When CoFe₂Ni₃ in P3̄m1 is calculated with r²SCAN (remark: another spin order may be lower), the net magnetic moment is 9.53 μB/formula unit.